DFT-PBEsol run on half-Heusler BiFeNb finished: lowest optical phonon at the zone centre (negative if imaginary) = 181.9 cm⁻¹, mean electronic relative permittivity = 26.20, mean lattice thermal conductivity at 300 K = 20.18 W/(m K), mean lattice thermal conductivity at 300 K with a single isotope of each element = 20.20 W/(m K), long-wavelength refractive index (mean over directions) = 5.119, birefringence (extraordinary less ordinary index) = 0.000
SevenNet-l3i5 (machine-learned potential) run on VRu3 (P63/mmc) finished: volume = 13.8 Å³/atom
r2SCAN+D3(BJ) run on MgH4O2I2 (C2/m) finished: lowest optical phonon at the zone centre (negative if imaginary) = 36.19 cm⁻¹, mean electronic relative permittivity = 2.867, long-wavelength refractive index (mean over directions) = 1.693
DFT-HSE06 run on Al7BN8 (Cm), (010) surface, ending in Al3BN4 over N, from the bulk band edges finished: surface ionization energy = 6.75 eV
r2SCAN and r2SCAN+rVV10 run on cubic CdSe (F-43m) (remark: signs depend on the cell's orientation) finished: ions' part of the Pockels coefficient (r41) = -0.75 pm/V
DFT-r2SCAN run on NbSb3O8 (Pc), 300 K finished: lattice thermal conductivity = 2.8 W/(m K), isotopically pure lattice thermal conductivity = 2.8 W/(m K), lattice thermal conductivity in 100 nm grains = 2.3 W/(m K), lattice thermal diffusivity = 1.2 mm²/s, isochoric heat capacity = 2.39 MJ/(m³ K), heat capacity weighted anharmonic linewidth percent of frequency = 2.6
r2SCAN+SOC run on monoclinic HfO2 (P21/c), holes finished: Seebeck coefficient at 900 K (doping 1e+18 per cm³) = 793 μV/K, Seebeck coefficient at 900 K (doping 1e+19 per cm³) = 594 μV/K, Seebeck coefficient at 900 K (doping 1e+20 per cm³) = 396 μV/K, Seebeck coefficient at 900 K (doping 1e+21 per cm³) = 200 μV/K
MS0 run on ZrPtPdIn intermetallic (F-43m), neutral zirconium on the platinum site, 32 atoms/cell finished: density of states within about 0.4 eV of the Fermi level = 0.590 states/eV per atom
DFT-r2SCAN run on lanthanum indium germanide (La2In5Ge) (Pbam) finished: absorption of a small sphere in water (400 to 700 nm) = 16 μm²/μm³, absorption of a small sphere in water (700 to 1350 nm) = 3.3 μm²/μm³
DFT-r2SCAN run on KMg3Pd(AsO4)3 (C2/c) finished: field gradient Vzz (K) = -3.46 ×10²¹ V/m², field gradient's asymmetry (K) = 0.32, quadrupole coupling size (K) = 5.04 MHz, highest NQR line (K) = 2.57 MHz
DFT-r2SCAN run on γ-MgH2 (Pbcn) finished: electron Frohlich coupling = 1.27, electron polaron binding = 176 meV, electron polaron mass = 0.68 m_e, hole Frohlich coupling = 1.90, hole polaron binding = 266 meV, hole polaron mass = 1.7 m_e
r2SCAN+rVV10 run on P-6m2 NbN(10-10) on Fm-3m SrO(100) (remark: this method failed a lab check: work of separation) finished: work of separation = 0.606 J/m²
r2SCAN+rVV10 with HSE06 band edges run on cesium telluride (Cs2Te2) (Pbam), selenium-on-tellurium substitution, growth conditions giving the lowest defect formation energy finished: formation energy with Fermi level in mid gap = 0.06 eV
DFT-HSE06 run on zinc beryllium telluride (Zn3BeTe4) (P-43m) finished: electronic permittivity = 7.21, refractive index = 2.69, birefringence = 0.000, reflectance below the gap = 0.209, electronic polarisability = 34.3 Å³ per formula unit
r2SCAN+rVV10 run on film of NiS(02-21) on Ge(110) (remark: this method failed a lab check: work of separation) finished: work of separation = 1.86 J/m²
DFT-r2SCAN run on Mn5Fe intermetallic (Cmmm) finished: elastic constant (C11) = 94.2 GPa, elastic constant (C12) = 78.6 GPa, elastic constant (C13) = 63.2 GPa, elastic constant (C22) = 172 GPa, elastic constant (C23) = -2.5 GPa, elastic constant (C33) = 188 GPa